Within r2SCAN+U, Na$_{6}$CuF$_{8}$ (space group I4/mmm, #139) is found to have a formation energy relative to the convex hull of 12 meV per atom and a density of 3.06 g/cm^3.
Within r²SCAN, BaCaV2O7 (space group Pnma) is found to have a formation energy relative to the convex hull of 0.0 meV per atom, a cohesive energy of 6.06 eV atom⁻¹ and a density of 3.91 g/cm^3.
Within r2SCAN+rVV10, C$_{13}$H$_{19}$ClO$_{3}$ (space group P$\bar{1}$, #2) is found to have a formation energy relative to the convex hull of 137 meV per atom, a cohesive energy of 4.58 eV atom⁻¹ and a density of 1.47 g/cm^3.
Nd(NO3)3·6H2O (space group P-1) was studied in r2SCAN+rVV10 (remark: 4f levels left out), where its formation energy relative to the convex hull equals 0.0 meV per atom and its density equals 2.45 g/cm^3. In experiments on it, the density is 2.26 g/cm³.
Within r2SCAN+rVV10, K$_{2}$In$_{2}$Sb$_{2}$O (space group C2/m, #12) is found to have a formation energy relative to the convex hull of 52 meV per atom, a cohesive energy of 3.06 eV atom⁻¹, a density of 4.70 g/cm^3 and a formation energy per atom including spin-orbit coupling of -0.837 eV atom⁻¹.
Ca$_{6}$CrN$_{5}$ (space group P6$_{3}$/mcm, #193) was studied in r²SCAN, where its formation energy relative to the convex hull equals 18 meV per atom, its cohesive energy equals 4.36 eV atom⁻¹ and its density equals 2.93 g/cm^3.
Within r²SCAN, YCuTeS (space group R-3m) is found to have a formation energy relative to the convex hull of 80 meV per atom, a cohesive energy of 4.61 eV atom⁻¹, a density of 5.47 g/cm^3 and a formation energy per atom including spin-orbit coupling of -1.299 eV atom⁻¹.
Cs$_{6}$PbCl$_{8}$ (space group R$\bar{3}$, #148) was studied in r2SCAN+rVV10, where its formation energy relative to the convex hull equals 29 meV per atom, its cohesive energy equals 3.36 eV atom⁻¹, its density equals 3.76 g/cm^3 and its formation energy per atom including spin-orbit coupling equals -2.124 eV atom⁻¹.
Within r2SCAN+rVV10, Rb$_{2}$Hg$_{2}$SnBr$_{8}$ (space group C2/m, #12) is found to have a formation energy relative to the convex hull of 83 meV per atom, a cohesive energy of 2.46 eV atom⁻¹, a density of 5.08 g/cm^3 and a formation energy per atom including spin-orbit coupling of -1.032 eV atom⁻¹.
Within r2SCAN+rVV10, Rb3CeDy3Se8 (space group R-3m) (remark: 4f levels left out) is found to have a formation energy relative to the convex hull of 25 meV per atom and a density of 5.25 g/cm^3.
Ga$_{3}$AsS$_{3}$ (space group Cm, #8) was studied in r²SCAN, where its formation energy relative to the convex hull equals 22 meV per atom, its cohesive energy equals 3.58 eV atom⁻¹ and its density equals 3.99 g/cm^3.
Y$_{4}$Te$_{3}$S$_{4}$ (space group C2/m, #12) was studied in r2SCAN+rVV10, where its formation energy relative to the convex hull equals 0.0 meV per atom, its cohesive energy equals 5.38 eV atom⁻¹, its density equals 4.76 g/cm^3 and its formation energy per atom including spin-orbit coupling equals -1.991 eV atom⁻¹.